- intermetallic SmRhSn (P-62m): DFT (r2SCAN) heat capacity at 50 K and constant volume 34.8 J/(mol K), heat capacity at 100 K and constant volume 59.7 J/(mol K), heat capacity at 200 K and constant volume 70.5 J/(mol K), heat capacity at 298 K and constant volume 72.9 J/(mol K), heat capacity at 600 K and constant volume 74.4 J/(mol K), heat capacity at 1000 K and constant volume 74.7 J/(mol K)